K8VO6 (Cmc21) was studied in PBE+U, where its cell volume V (Z = 4) equals 1288 Å³.
NbWHfTiO8 (Pm) was studied in r2SCAN, where its cell volume V equals 138.2 Å³, its number of formula units Z equals 1 and its volume per atom equals 11.52 Å³.
CsCl-type CsI was studied in PBEsol, where its cell volume V (Z = 1) equals 91.35 Å³.
Within PBE, Ba2LaBiO6 (P21/c) is found to have a cell volume V (Z = 2) of 348.6 Å³.
MgIn2Te2Se2 (C2) was studied in r2SCAN+rVV10, where its cell volume V equals 444.9 Å³ and its number of formula units Z equals 2.
Li2MnN2 (I41/amd) was studied in r2SCAN, where its cell volume V equals 156.6 Å³ and its number of atoms in the cell equals 20.
β-cristobalite SiO2 (I-42d) was studied in optB88-vdW, where its cell volume V equals 162.0 Å³ and its number of atoms in the cell equals 12.
NbVTe2Cl6O2F8 (Cm) was studied in r2SCAN+rVV10, where its cell volume V equals 756.8 Å³, its number of atoms in the cell equals 40 and its volume per atom equals 18.92 Å³.
Sr2TiHfO6 (I4/m) was studied in PBEsol, where its cell volume V (20 atoms) equals 252.2 Å³.
AlIn4P4Sb (P1) was studied in r2SCAN, where its cell volume V equals 262.1 Å³, its number of formula units Z equals 1 and its volume per atom equals 26.21 Å³.
Within r2SCAN, LiTaNb (Cmme) is found to have a cell volume V of 444.2 Å³ and a number of formula units Z of 8.
Within PBEsol, HfTaSi (Fmmm) is found to have a cell volume V of 403.2 Å³ and a number of atoms in the cell of 24.
Within OFR2, Ca4Ag16Bi3Sb (P-43m) is found to have a cell volume V (24 atoms) of 497.3 Å³ and a volume per atom of 20.72 Å³.
TlH2I4 (P1) was studied in r2SCAN+rVV10, where its cell volume V (Z = 2) equals 504.8 Å³.
Within SevenNet-l3i5 (machine-learned potential), Zn2Cd2Se3Te (Pm) is found to have a cell volume V of 225.8 Å³, a number of atoms in the cell of 8 and a volume per atom of 28.23 Å³.
AuAsSe (Pnma) was studied in r2SCAN, where its cell volume V (Z = 4) equals 300.6 Å³.
La8Ir2In (C2/m) was studied in r2SCAN, where its cell volume V (Z = 2) equals 709.1 Å³.
Within HSE06, CdHgSTe (Pm) is found to have a cell volume V of 242.8 Å³, a number of formula units Z of 2 and a volume per atom of 30.35 Å³.
Within r2SCAN, Sc2Pb (P4/nmm) is found to have a cell volume V (6 atoms) of 146.6 Å³.
Pb5P (R32) was studied in PBE, where its cell volume V (hexagonal axes, Z = 3) equals 520.8 Å³.
InAl2As3 (P3m1) was studied in PET-MAD-S 1.6 (machine-learned potential), where its cell volume V (6 atoms) equals 148.0 Å³.
Mn2FeCl6 (Pnnm) was studied in HSE06+D3, where its cell volume V equals 378.9 Å³ and its number of atoms in the cell equals 18.
AgInTe2 (I-42d) was studied in HSE06, where its cell volume V (Z = 4) equals 547.0 Å³.
InGa3SbAs3 (Amm2) was studied in SevenNet-l3i5 (machine-learned potential), where its cell volume V equals 426.3 Å³ and its number of atoms in the cell equals 16.
Within PBE+D3, AsCl7 (R3m) is found to have a cell volume V (hexagonal axes) of 1095 Å³, a number of formula units Z of 3 and a volume per atom of 45.64 Å³.
Sr6Mn2TiGe3O18 (Pmmm) was studied in r2SCAN, where its cell volume V (30 atoms) equals 333.6 Å³ and its volume per atom equals 11.12 Å³.
Within MS2, K4TaNb3S12 (R3m) is found to have a cell volume V (hexagonal axes, 60 atoms) of 1423 Å³.
ScSr2VO6 (P4/mmm) was studied in CHGNet 0.3.0 (machine-learned potential), where its cell volume V equals 128.0 Å³ and its number of formula units Z equals 1.
K2BaO2 (P-3m1) was studied in r2SCAN+rVV10, where its cell volume V (Z = 1) equals 103.7 Å³.
Within LAK, LiSrAl3N4 (P-1) is found to have a cell volume V (36 atoms) of 418.0 Å³ and a volume per atom of 11.61 Å³.
Within r2SCAN, TiTa2Ru5Al2 (P4/mmm) is found to have a cell volume V of 145.6 Å³ and a number of atoms in the cell of 10.
CdSn2As2 (R-3m) was studied in SevenNet-0 (machine-learned potential), where its cell volume V (hexagonal axes, Z = 3) equals 385.8 Å³.